Calculated properties

In experiments on La2O6W (phase not stated), the formation enthalpy is -2807 kJ/mol. r²SCAN predicts that low-temperature La2O6W has a ΔE_hull of 7 meV per atom, a cohesive energy (E_coh) of 6.92 eV atom⁻¹, a crystal density of 7.40 g cm⁻³ and a formation energy E_f calculated with spin–orbit coupling (SOC) of -3.261 eV atom⁻¹.
r2SCAN+rVV10 gives AcCs3Te6U2 (C2/m, no. 12) a cohesive energy (E_coh) of 4.20 eV atom⁻¹, a crystal density of 6.03 g cm⁻³ and a formation energy E_f calculated with spin–orbit coupling (SOC) of -1.398 eV atom⁻¹.
HSE predicts that LuNOV (P4/mmm, no. 123) has a calculated band gap of 1.98 eV.
r2SCAN with HSE06 band edges gives Ho on Sr's site in Sr2GaTaO6 (I4/m) (remark: further charges may be stable) a PL band width W(300 K) for hole capture by the 0 state of 0.70 eV.